Na3Ag3Mn3Te5S (space group P3, trigonal) (far configuration) was studied in HSE06 (remark: not the ground state), where its shortest S–S distance equals 8.905 Å.